tetragonal ReAcPO (P4/nmm, no. 129)
functional: HSE06
calculated electronic band gap E$_{g}$ with SOC included: 0.00 eV

Ba2Fe(BO3)2 (P-1)
functional: HSE06
calculated minimum vertical gap between the valence and conduction bands: 4.18 eV